Calculated properties

Within r2SCAN+rVV10, PuGaNa₂Br₆ (space group #146) is found to have a cell volume per atom of 32 Å^3/atom. Within r2SCAN, MnCa₃N₄ (space group #31) is found to have a volume scaling exponent of the magnetic moment of 0.54 and a modulus of hydrostatic compression of 90.5 GPa. Sc₂AsSe (space group #166) was studied in OFR2 (remark: doubtful: it includes the strain energy of another functional's geometry), where its E_form equals -1.7 eV/atom. Within r2SCAN, AmYN₂ (space group #166) is found to have an Y atomic magnetic moment μ(Y) of 0.05 Bohr magnetons, an Am atomic magnetic moment μ(Am) of 5.53 Bohr magnetons and a N atomic magnetic moment μ(N) of -0.21 Bohr magnetons.